Ni2Sn2Tb (space group P21/m)
functional: DFT (PBE)
density ρ: 8.70 g/cm^3
formation energy ΔEcp relative to the most competing phases: 12 meV per atom
density of states at the Fermi level: 0.57 per eV per atom